Compound & Space group & Method & Remark & K/μ & Longitudinal speed of sound [km/s] & Transverse speed of sound [km/s] & v$_{m}$ [km/s] & Characteristic Debye temperature Θ [K] & Minimum lattice contribution to the thermal conductivity [W/(m K)] \\
\hline
Cu3AuS2 & P1 & DFT-r2SCAN & - & 3.21 & 3.50 & 1.64 & 1.85 & 212 & 0.56 \\
Y4RhZn3 & P4/mmm & DFT-r2SCAN & metallic, and in good metals electrons carry most of the heat & 2.05 & 4.46 & 2.42 & 2.70 & 288 & 0.66 \\
Ba$_{3}$Zn$_{2}$Sn$_{4}$ & C2/m, monoclinic & DFT-r2SCAN & metallic, and in good metals electrons carry most of the heat & 1.37 & 3.66 & 2.23 & 2.46 & 229 & 0.44 \\
Sr$_{3}$Zn$_{3}$Al$_{8}$ & Immm, orthorhombic & DFT-r2SCAN & metallic, and in good metals electrons carry most of the heat & 1.58 & 5.18 & 3.03 & 3.36 & 361 & 0.81 \\
Rb$_{2}$ZnI$_{4}$ & P2$_{1}$/m, monoclinic & r²SCAN+rVV10 & - & 2.60 & 2.06 & 1.04 & 1.16 & 99 & 0.19 \\
Ba$_{3}$Mg$_{7}$In$_{2}$ & P2/m, monoclinic & DFT-r2SCAN & metallic, and in good metals electrons carry most of the heat & 1.67 & 3.68 & 2.13 & 2.36 & 219 & 0.43 \\
Sr$_{2}$Pd$_{2}$Ga$_{3}$ & C2/m, monoclinic & DFT-r2SCAN & metallic, and in good metals electrons carry most of the heat & 2.22 & 4.04 & 2.14 & 2.40 & 254 & 0.59 \\
V$_{2}$Al$_{5}$ & P4/mbm, tetragonal & DFT-r2SCAN & metallic, and in good metals electrons carry most of the heat & 1.27 & 7.78 & 4.82 & 5.32 & 628 & 1.5 \\
Cs$_{2}$Se$_{5}$ & P2$_{1}$2$_{1}$2$_{1}$, orthorhombic & r²SCAN+rVV10 & - & 2.16 & 2.24 & 1.20 & 1.34 & 122 & 0.24 \\
MgPd2As & Pnma & DFT-r2SCAN & metallic, and in good metals electrons carry most of the heat & 3.21 & 4.58 & 2.15 & 2.42 & 282 & 0.76 \\
MgGaSnS4 & Imma & DFT-r2SCAN & metallic, and in good metals electrons carry most of the heat & 2.31 & 5.51 & 2.89 & 3.23 & 347 & 0.82 \\
MgPdIn$_{2}$ & Cmcm, orthorhombic & DFT-r2SCAN & metallic, and in good metals electrons carry most of the heat & 2.71 & 3.77 & 1.88 & 2.11 & 230 & 0.56 \\